1. BaAuSi in P2$_1$3, No. 198: r2SCAN (remark: metallic, and in good metals electrons carry most of the heat) ratio of bulk to shear moduli (K/G) 2.45, longitudinal speed of sound 3.58 km/s, shear wave velocity 1.84 km/s, mean sound velocity v$_m$ 2.06 km/s, Debye temperature 206 K, glass limit of κ$_{lat}$ 0.45 W/m·K
2. RhPdSn in Pnma, No. 62: r2SCAN Im ε$_{inter}$ at ħω = 0.5 eV 47, Im ε$_{inter}$ at ħω = 0.75 eV 37, Im ε$_{inter}$ at ħω = 1 eV 37, Im ε$_{inter}$ at ħω = 1.25 eV 34, Im ε$_{inter}$ at ħω = 1.5 eV 25, Im ε$_{inter}$ at ħω = 2 eV 17
3. Sr$_4$Pt in Pm$\bar{3}$m, No. 221: r2SCAN Fermi-level DOS including spin-orbit effects 0.67 per eV per atom
4. ScMo$_5$ in C2/m, No. 12: r2SCAN atomic volume 16.2 Å³ per atom